{"compound": "LaTa3O9", "space_group": "Pnma", "system": "interstitial Ta, in the growth that favours it most", "method": "r2SCAN with HSE06 band edges", "remark": "further charges may be stable", "E_f(q = +5, EF = E_VBM) [eV]": -14.76, "E_f(q = +4, EF = E_VBM) [eV]": -11.86, "E_f(q = +3, EF = E_VBM) [eV]": -9.12}
{"compound": "ordered Mg0.5Cd0.5Se", "space_group": "P3m1", "system": "antisite magnesium on the cadmium sublattice, growth conditions most conducive to defect formation", "method": "r2SCAN+rVV10 with HSE06 band edges", "E_f(q = +2, EF = E_VBM) [eV]": 0.88, "E_f(q = 0, EF = E_VBM) [eV]": -0.01}
{"compound": "Mg4TeSe2S", "space_group": "P-4m2", "system": "magnesium-site lithium, Wyckoff site 2g, x = 0, y = 0.5, z = 0.15, growth conditions minimizing the defect's E_form", "method": "r2SCAN+rVV10 with HSE06 band edges", "remark": "further charges may be stable", "E_f(q = 0, EF = E_VBM) [eV]": 0.66, "E_f(q = -1, EF = E_VBM) [eV]": 1.76}
{"compound": "Al5C3N", "space_group": "P6_3/mmc", "system": "vacant carbon site, Wyckoff position 4f (1/3, 2/3, 0.14), most favorable growth conditions for the defect", "method": "r2SCAN with HSE06 band edges", "E_f(q = +2, EF = E_VBM) [eV]": -1.33}
{"compound": "SrSiO3", "space_group": "Pm-3m", "system": "O vacancy, in the growth that favours it most", "method": "r2SCAN with HSE06 band edges", "remark": "further charges may be stable", "E_f(q = +2, EF = E_VBM) [eV]": -5.16, "E_f(q = +1, EF = E_VBM) [eV]": -1.83, "E_f(q = 0, EF = E_VBM) [eV]": 1.75}
{"compound": "Bi4SiTe7", "space_group": "P-3m1", "system": "vacant bismuth site, Wyckoff position 2d (1/3, 2/3, 0.15), most favorable growth conditions for the defect", "method": "r2SCAN+rVV10 with HSE06 band edges", "remark": "further charges may be stable; By its imaginary polar vibration the perfect crystal would distort at 0 K, and these numbers are for the undistorted form", "E_f(q = -3, EF = E_VBM) [eV]": 1.70}
{"compound": "YOF", "space_group": "Pnma", "system": "oxygen-site carbon, growth conditions most conducive to defect formation", "method": "r2SCAN with HSE06 band edges", "E_f(q = +4, EF = E_VBM) [eV]": -7.48, "E_f(q = +3, EF = E_VBM) [eV]": -4.71, "E_f(q = +1, EF = E_VBM) [eV]": 0.72, "E_f(q = -1, EF = E_VBM) [eV]": 7.69, "E_f(q = -2, EF = E_VBM) [eV]": 11.97}
{"compound": "Na14Mg2Te9", "space_group": "P-3", "system": "magnesium interstitial, growth conditions most conducive to defect formation", "method": "r2SCAN+rVV10 with HSE06 band edges", "remark": "further charges may be stable", "E_f(q = +1, EF = E_VBM) [eV]": -0.45, "E_f(q = 0, EF = E_VBM) [eV]": 1.88}
{"compound": "Y3ScO6", "space_group": "Cmc2_1", "system": "scandium interstitial, growth conditions most conducive to defect formation", "method": "r2SCAN with HSE06 band edges", "remark": "further charges may be stable", "E_f(q = +3, EF = E_VBM) [eV]": -9.30, "E_f(q = +2, EF = E_VBM) [eV]": -5.64, "E_f(q = +1, EF = E_VBM) [eV]": -1.14}
{"compound": "GeSeS", "space_group": "P2_1/c", "system": "hydrogen interstitial defect, growth conditions most conducive to defect formation", "method": "r2SCAN+rVV10 with HSE06 band edges", "remark": "further charges may be stable", "E_f(q = +1, EF = E_VBM) [eV]": 0.04, "E_f(q = 0, EF = E_VBM) [eV]": 1.83, "E_f(q = -1, EF = E_VBM) [eV]": 3.55}
{"compound": "2H-SnS2", "space_group": "P-3m1", "system": "F on S's site, in the growth that favours it most", "method": "r2SCAN+rVV10 with HSE06 band edges", "E_f(q = +1, EF = E_VBM) [eV]": -1.04, "E_f(q = -1, EF = E_VBM) [eV]": 3.26}
{"compound": "Bi4SnS7", "space_group": "P-3m1", "system": "vacant bismuth site, Wyckoff position 2d (1/3, 2/3, 0.16), most favorable growth conditions for the defect", "method": "r2SCAN+rVV10 with HSE06 band edges", "remark": "further charges may be stable", "E_f(q = +3, EF = E_VBM) [eV]": 1.24, "E_f(q = +2, EF = E_VBM) [eV]": 0.93, "E_f(q = +1, EF = E_VBM) [eV]": 1.24, "E_f(q = -1, EF = E_VBM) [eV]": 2.17, "E_f(q = -2, EF = E_VBM) [eV]": 2.74, "E_f(q = -3, EF = E_VBM) [eV]": 2.90}
{"compound": "GaSe", "space_group": "C2/m", "system": "selenium-site iodine, 4i site at (0.04, 0, 0.33), under the growth conditions most favorable for the defect", "method": "r2SCAN+rVV10 with HSE06 band edges", "remark": "further charges may be stable", "E_f(q = +1, EF = E_VBM) [eV]": -0.07, "E_f(q = 0, EF = E_VBM) [eV]": 1.80, "E_f(q = -1, EF = E_VBM) [eV]": 3.59, "E_f(q = -2, EF = E_VBM) [eV]": 5.96, "E_f(q = -3, EF = E_VBM) [eV]": 8.40}
{"compound": "Mg2(SeO3)F2", "space_group": "Pnma", "system": "S on F's site, in the growth that favours it most", "method": "r2SCAN with HSE06 band edges", "E_f(q = +2, EF = E_VBM) [eV]": 1.95, "E_f(q = +1, EF = E_VBM) [eV]": 3.31, "E_f(q = 0, EF = E_VBM) [eV]": 4.97, "E_f(q = -1, EF = E_VBM) [eV]": 8.71}
{"compound": "K2LiAlH6", "space_group": "R-3m", "system": "Mg on Li's site, in equilibrium with the phases into which the crystal would decompose", "method": "r2SCAN with HSE06 band edges", "E_f(q = +1, EF = E_VBM) [eV]": -1.64, "E_f(q = 0, EF = E_VBM) [eV]": 1.96}
{"compound": "Fe2TiSi", "space_group": "Fm-3m", "system": "silicon-site antimony, growth conditions most conducive to defect formation", "method": "r2SCAN with HSE06 band edges", "E_f(q = +1, EF = E_VBM) [eV]": 0.64, "E_f(q = 0, EF = E_VBM) [eV]": 2.57}
{"compound": "wurtzstannite Cu2HgGeS4", "system": "mercury-site holmium, growth conditions most conducive to defect formation", "method": "r2SCAN with HSE06 band edges", "E_f(q = +1, EF = E_VBM) [eV]": 0.51, "E_f(q = 0, EF = E_VBM) [eV]": 1.69, "E_f(q = -1, EF = E_VBM) [eV]": 3.50}
{"compound": "CsGaSe3", "space_group": "P2_1/c", "system": "selenium-site bromine, at (0.5, 0.67, 0.69), Wyckoff 4e, for the growth condition that minimizes the defect's E_f", "method": "r2SCAN+rVV10 with HSE06 band edges", "remark": "further charges may be stable", "E_f(q = +1, EF = E_VBM) [eV]": 0.16, "E_f(q = 0, EF = E_VBM) [eV]": 1.40, "E_f(q = -1, EF = E_VBM) [eV]": 2.47}
{"compound": "Ti3O3N2", "space_group": "Cmcm", "system": "antisite nitrogen on the oxygen sublattice, 4c site at fractional coordinates (0, 0.75, 0.25), chemical potentials from the compound's predicted decomposition products", "method": "r2SCAN with HSE06 band edges", "E_f(q = +2, EF = E_VBM) [eV]": 1.51, "E_f(q = -1, EF = E_VBM) [eV]": 1.95}
{"compound": "Cu2HgSiSe3S", "space_group": "Cm", "system": "silicon-site phosphorus, growth conditions most conducive to defect formation", "method": "r2SCAN with HSE06 band edges", "E_f(q = +1, EF = E_VBM) [eV]": 0.67, "E_f(q = 0, EF = E_VBM) [eV]": 1.74}
{"compound": "calcite-type ScBO3", "space_group": "R-3c", "system": "oxygen interstitial, growth conditions most conducive to defect formation", "method": "r2SCAN with HSE06 band edges", "E_f(q = +1, EF = E_VBM) [eV]": 2.52, "E_f(q = 0, EF = E_VBM) [eV]": 3.63, "E_f(q = -1, EF = E_VBM) [eV]": 6.36, "E_f(q = -2, EF = E_VBM) [eV]": 8.71}
{"compound": "chalcopyrite CdSnP2", "space_group": "I-42d", "system": "Cd vacancy, in the growth that favours it most", "method": "r2SCAN+rVV10 with HSE06 band edges", "remark": "further charges may be stable", "E_f(q = +2, EF = E_VBM) [eV]": 1.66, "E_f(q = +1, EF = E_VBM) [eV]": 1.95, "E_f(q = 0, EF = E_VBM) [eV]": 2.49, "E_f(q = -2, EF = E_VBM) [eV]": 3.40}
{"compound": "ScSe2", "space_group": "C2/m", "system": "vacant selenium site, 4i site at (0.46, 0, 0.79), under the growth conditions most favorable for the defect", "method": "r2SCAN with HSE06 band edges", "E_f(q = 0, EF = E_VBM) [eV]": 0.66}
{"compound": "BaAgScSe3", "space_group": "P2_1/m", "system": "vacant barium site, growth conditions most conducive to defect formation", "method": "r2SCAN+rVV10 with HSE06 band edges", "E_f(q = 0, EF = E_VBM) [eV]": 1.62, "E_f(q = -1, EF = E_VBM) [eV]": 1.65, "E_f(q = -2, EF = E_VBM) [eV]": 1.76}